Computed values

Crystal & Symmetry & System & Method & Result \\
\hline
Pd₄Cu₅ & No. 139 & - & r²SCAN & mean Bader basin volume (Pd) 15.3 Å³; mean Bader basin volume (Cu) 11.4 Å³ \\
CuAu-ordered CuAlSe₂ & - & holes & r²SCAN + SOC & highest power factor over relaxation time (300 K) 11 ×10¹⁰ W/(m K² s); highest power factor over relaxation time (600 K) 33 ×10¹⁰ W/(m K² s); highest power factor over relaxation time (900 K) 60 ×10¹⁰ W/(m K² s) \\
wurtzite-derived Mg₂SbN₃ & No. 36 & - & r²SCAN & magnetic moment 0.00 μB per atom \\
CaHI(001) on a GaAs(100) substrate & - & - & r²SCAN+rVV10 & work of separation 0.315 J/m²; shortest distance across 3.45 Å; interface dipole -0.392 eV \\
Cd₂Pb₂P₃Sb & No. 5 & - & PET-OMat-S (machine-learned potential) & formation energy 0.10 eV per atom \\
Nb₄GaC₂As & No. 187 & P = 3 GPa & r²SCAN & calculated band gap 0.00 eV \\
YNi₂(111) on a TiGe₂(010) substrate & - & - & r²SCAN+rVV10 & work of separation 3.47 J/m²; shortest distance across 2.30 Å; contact potential -0.98 eV \\
LiSrCaMg2ScN4 & P21/m & - & r²SCAN+U ΔSCF, scaled to measurement & estimated energy of Ce³⁺'s lowest 4f-5d absorption 1.66 eV \\